Simulation summary

At the r2SCAN+rVV10 level, Mg5InAl9Te20 (P1) shows a cell volume (35 atoms) of 1133 Å³ and a volume per atom of 32.37 Å³.
According to DFT-PBEsol, Ir2PdIn2Ga (I4mm) has a volume of the unit cell of 380.4 Å³ and a number of atoms in the cell of 24.